- Mn6SnPo4 in I4/mmm: r2SCAN+rVV10 largest atomic magnetic moment 4.29 μ_B, volume magnetization μ0M 0.00 T, E(lowest non-FM order) − E(FM) -285 meV per magnetic atom
- Cu2HgSiSeS3 in Cm, for T = 300 K: r2SCAN meta-GGA a-axis lattice thermal conductivity of a single 100 nm grain 1.0 W/m-K, grain-interior phonon thermal conductivity parallel to b at 100 nm grain size 0.93 W/m-K, c-axis lattice thermal conductivity of a single 100 nm grain 0.78 W/m-K
- Cs2La2TeSe3 in P3m1, +1% equibiaxial strain in (11-20): DFT (PBEsol) calculated direct band gap 1.919 eV
- Y2Ni3 in Fdd2: r2SCAN meta-GGA mean Bader charge on yttrium atoms 1.50 e, mean Bader charge on nickel atoms -1.00 e
- K2Co3(SO4)3(OH)2·2H2O in Cmc21: r2SCAN+U convex hull distance ΔE_hull 0.0 meV/atom, density 3.09 g/cm³
- Rb3Sm2TbTe6 in C2/m: r2SCAN+rVV10 cell volume per atom 37.6 Å³ per atom
- BiNiNbO5 in P-1: r2SCAN+U (remark: Some of its fitted couplings may be false, so none of these values can be relied on) average spin moment per Ni atom including induced moments 2 μ_B
- LiIrSe2 in R-3m, +3% equibiaxial strain in (11-20): r2SCAN meta-GGA (remark: doubtful) mean high-frequency relative permittivity 11.05, directionally averaged long-wavelength refractive index 3.324
- Ba4PdP2 in I-42d: r2SCAN and r2SCAN+rVV10 (remark: signs depend on the cell's orientation) electronic contribution to the Pockels coefficient r63 -1.17 pm/V, electronic contribution to the Pockels coefficient r41 -0.81 pm/V
- trigonal Te: r2SCAN+rVV10 and r2SCAN Fröhlich α (electrons) 0.065, conduction-band polaron binding energy 0.83 meV, e⁻ polaron eff. mass 0.066 m_e, Fröhlich polaron coupling constant for holes 0.097, binding energy of the hole polaron 1.2 meV, hole polaron effective mass 0.14 m_e
- SnTa3(PO4)6 in R3: r2SCAN meta-GGA B/G 1.57, longitudinal wave speed cL 5.48 km s⁻¹, shear wave velocity 3.21 km s⁻¹, mean sound speed 3.56 km s⁻¹, Debye temperature TD 437 K, lower limit of lattice thermal conductivity 1.1 W/m-K
- SrCaGe in Pnma, conduction-band electrons: HSE06 with spin–orbit coupling 600 K Seebeck coefficient when doped to 1e+18 carriers per cubic centimeter -458 μV K⁻¹, 600 K Seebeck coefficient when doped to 1e+19 carriers per cubic centimeter -265 μV K⁻¹, 600 K Seebeck coefficient when doped to 1e+20 carriers per cubic centimeter -115 μV K⁻¹, 600 K Seebeck coefficient when doped to 1e+21 carriers per cubic centimeter -73 μV K⁻¹
- CdZnSe2 in Cm, interstitial H: r2SCAN+rVV10 with HSE06 band edges (+1/-1) transition level above the valence band 1.40 eV, (+1/-1) transition level below the conduction band 0.45 eV
- Ti3Nb2Al2 in R-3m, Al_Ti⁰ (next to 4 Al, 6 Nb and 4 Ti), 28-atom cell, chemical potentials of the pure elements: HSE06 hybrid DFT (remark: doubtful: it includes the strain energy of another functional's geometry) energy of formation -0.53 eV
- LiInMo2O8 in C2/c, for T = 300 K: r2SCAN meta-GGA cubic anharmonicity of the forces at classical thermal amplitudes as a percentage of the harmonic term 14, four-phonon scattering as a percentage of all scattering of heat-carrying phonons 6, percent of lattice heat conduction due to interband phonon tunneling 13
- Mo3Rh in Pm-3n: r2SCAN meta-GGA DOS within ~0.2 eV of EF 1.227 states/eV per atom
- NiCu in R-3m: r2SCAN meta-GGA interband part of Im ε(ω) at a photon energy of 0.5 eV 132, interband part of Im ε(ω) at a photon energy of 0.75 eV 60, interband part of Im ε(ω) at a photon energy of 1 eV 36, interband part of Im ε(ω) at a photon energy of 1.25 eV 30, interband part of Im ε(ω) at a photon energy of 1.5 eV 23, interband part of Im ε(ω) at a photon energy of 2 eV 16
- Zr2CuRh in Cmmm, SL with (m, n) = (1, 1): DFT (PBEsol) cell volume per atom 17.0 Å³ per atom
- TbB3O6 in C2/c: r2SCAN meta-GGA E_f -2.98 eV/atom
- SrAlCr2O8 in Cm: r2SCAN+U ρλ product along the least favorable axis 371 ×10⁻¹⁶ Ω m², spin polarization P of the electric current 100 %
- BaAg2SnS4 in I222: r2SCAN meta-GGA density 4.90 g/cm³, energy above the lowest-energy combination of other phases -44 meV/atom, energy of cohesion 3.79 eV/atom; vs expt.: density 5.003 g/cm³ (orthorhombic, single crystal, X-ray density)
- Zn3GaAl in P63mc: r2SCAN meta-GGA optical absorption per unit volume of a small spherical particle in water between 400 and 700 nm 3.0 μm²/μm³, optical absorption per unit volume of a small spherical particle in water between 700 and 1350 nm 0.74 μm²/μm³
- TlLaS2 in R-3m: r2SCAN+rVV10 La–S nearest-neighbor distance 2.90 Å, Tl–S nearest-neighbor distance 3.26 Å
- ZrMo3Se2Te6 in P3m1: rVV10 lowest zone-center optical phonon frequency (negative if imaginary) 12.78 1/cm